Calculated properties

At the the study of adsorption in HSE06+D4 (starting from r²SCAN's structures) level, the (021) surface of Dy3Ni3Cu (space group Cmcm) shows a H* adsorption energy ΔE_ads (hybrid DFT, HSE06+D4) of -0.90 eV, an E_ads of CH₃ (HSE06+D4) of -0.08 eV and a HSE06-D4 adsorption energy of H relative to that of CH₃ of -0.82 eV.
According to r²SCAN, Cu₂NiO₂ (space group #15) has a magnetic moment of 0.0 μB/atom.
At the r²SCAN+U level, Eu2AmMoO6 (space group P-1) shows an orbital-resolved DOS at E_F for Eu 5d (eV⁻¹ per Eu atom) of 0.051, an orbital-resolved DOS at E_F for Eu 4f (eV⁻¹ per Eu atom) of 2.77, an orbital-resolved DOS at E_F for Am 6d (eV⁻¹ per Am atom) of 0.024, an orbital-resolved DOS at E_F for Am 5f (eV⁻¹ per Am atom) of 0.97, an orbital-resolved DOS at E_F for Mo 4d (eV⁻¹ per Mo atom) of 0.25 and an orbital-resolved DOS at E_F for O 2p (eV⁻¹ per O atom) of 0.088.
According to r²SCAN, SrNbO₂N (space group #46) has a hole effective mass along the a axis of 0.21 m_0, an effective mass of holes in the b direction of 1.6 m_0 and an effective hole mass along the crystallographic c axis of 18 m_0.